First-principles data

Task: estimate the r²SCAN+rVV10 result for F₂₄Ga₄Li₆PbZn in P312, #149.
Answer: unit cell volume 367.2 Å³, number of atoms in the cell 36 and volume per atom 10.20 Å³

Q: What does r2SCAN give for V3B7 in C2/m?
A: The unit cell volume (Z = 4) is 319.6 Å³.

Q: What does r2SCAN give for AsCd₂Cl₂ in P2₁/c, #14?
A: The unit cell volume (Z = 4) is 522.2 Å³.

Task: estimate the HSE06 result for CdCu₂I₄ in I4̄2m, #121.
Answer: unit cell volume (Z = 2) 479.9 Å³